Within r²SCAN+rVV10, Y₈P₃Te₄Se (R-3m) is found to have a Fermi-level density of states of 0.32 per eV per atom.
Ba₂LuBiO₆ (R-3) was studied in r²SCAN + SOC, where its hole-band spin splitting equals 0.00 meV, its spin-splitting coefficient αVB equals 0.00 eV Å, its spin-splitting energy ΔE (CB) equals 0.00 meV and its CB spin-splitting coefficient α equals 0.00 eV Å.